MACE-MPA-0 (machine-learned potential) predicts that AlIn2GaN2As2 in P2, monoclinic has a cell volume of 150.7 Å³, a number of formula units Z of 1 and a volume per atom of 18.84 Å³.

vdW-DF2 gives Li2PdGa in F-43m a unit cell volume of 249.3 Å³ and a number of atoms in the cell of 16.

DFT (PBEsol) predicts that La2YLuO6 in P-6m2, hexagonal has a conventional cell volume of 199.2 Å³ and a number of atoms in the cell of 10.

DFT (r2SCAN) predicts that Ba3Sr3B2P2O6 in P-6m2, hexagonal has a unit-cell volume (16 atoms) of 332.8 Å³ and a volume per atom of 20.80 Å³.

HISS gives HgGa4As4Te in R3m, rhombohedral a volume of the conventional unit cell (hexagonal axes, 30 atoms) of 733.9 Å³.

hybrid DFT (HSE06) predicts that KNaCa2(CO3)2F2 in P-3m1, trigonal has a unit cell volume of 218.8 Å³ and a number of formula units Z of 1.

r2SCAN+rVV10 predicts that CaY2Se2S2 in P2/m has a volume of the conventional unit cell of 186.6 Å³, a number of formula units Z of 1 and a volume per atom of 26.66 Å³.

DFT (PBEsol) predicts that Sc3In2N5 in Immm, orthorhombic has a cell volume (20 atoms) of 235.1 Å³.

r2SCANh gives Cd5ZnS2Te4 in P3m1 a unit cell volume of 365.9 Å³ and a number of atoms in the cell of 12.

MEAM (force field) gives Mn2Fe3Co2 in C2/m, monoclinic a unit-cell volume of 163.3 Å³ and a number of formula units Z of 2.

DFT (r2SCAN) predicts that Cs4CuO3 in Cmcm has a conventional cell volume of 1040 Å³ and a number of atoms in the cell of 32.

PET-OMAD-S (machine-learned potential) gives zirconium disulfide (ZrS2) in Fd-3m, cubic a cell volume of 1083 Å³ and a number of formula units Z of 16.

hybrid DFT (HSE06) predicts that Ti3GeO8 in P2/m has a volume of the unit cell of 120.6 Å³, a number of formula units Z of 1 and a volume per atom of 10.05 Å³.

PET-MAD-S 1.6 (machine-learned potential) predicts that PtPdTe4 in P2/m, monoclinic has a unit cell volume (Z = 1) of 155.0 Å³.

hybrid DFT (HSE06) predicts that NaFeCr2O8 in C2/m, monoclinic has a conventional cell volume (Z = 2) of 331.0 Å³.

DFT (PBEsol) gives Ta3NbSe16I2 in F222, orthorhombic a unit cell volume of 2272 Å³ and a number of formula units Z of 4.

DFT (r2SCAN) predicts that CBTS (BaCu2SnS4) in P3121, trigonal has a unit cell volume (24 atoms) of 555.8 Å³.

PET-OMat-S (machine-learned potential) predicts that Ir7Rh in Fm-3m has a volume of the conventional unit cell (Z = 4) of 462.3 Å³.

r2SCAN+rVV10 predicts that mercury sulfide (HgS) in Pnma, orthorhombic has a cell volume V (Z = 4) of 194.9 Å³ and a volume per atom of 24.36 Å³.

rev-vdW-DF2 gives Cd3Sn5Se8 in Fmm2, orthorhombic a cell volume (64 atoms) of 1745 Å³.

DFT (PBE) gives BiRhTe in Pca21 a unit cell volume of 288.4 Å³, a number of formula units Z of 4 and a volume per atom of 24.03 Å³.

DFT (r2SCAN) gives La3Si6N11 in P4bm, tetragonal a volume of the unit cell (Z = 2) of 504.4 Å³ and a volume per atom of 12.61 Å³.

PET-OMat-S (machine-learned potential) gives Cu3NiAl6 in Amm2 a volume of the unit cell (Z = 2) of 275.2 Å³.

DFT (r2SCAN) gives K2UTcO6 in P-1, triclinic a volume of the unit cell (Z = 2) of 319.2 Å³.

DFT (r2SCAN) gives La4PoTe3 in Pm-3m, cubic a unit cell volume of 278.8 Å³, a number of atoms in the cell of 8 and a volume per atom of 34.85 Å³.

DFT (PBE) gives ScMn6Ga2Ge4 in P6/mmm, hexagonal a cell volume V (Z = 1) of 183.8 Å³.

DFT (r2SCAN) gives Fe6Be7 in R-3m, rhombohedral a volume of the unit cell (hexagonal axes, 39 atoms) of 364.6 Å³ and a volume per atom of 9.350 Å³.

DFT-LDA gives wolframite-type magnesium tungstate a conventional cell volume of 128.0 Å³ and a number of formula units Z of 2.

PET-OMat-S (machine-learned potential) predicts that RbKNaP in P63mc, hexagonal has a unit cell volume (8 atoms) of 268.9 Å³.

MACE-MPA-0 (machine-learned potential) gives LiIn in Fd-3m a unit cell volume (16 atoms) of 325.1 Å³.

LAK gives EuIn2Al2 in Imm2, orthorhombic a unit cell volume (10 atoms) of 254.3 Å³.

r2SCANh gives Sr3Ge2O7 in I4/mmm a cell volume (Z = 2) of 288.7 Å³.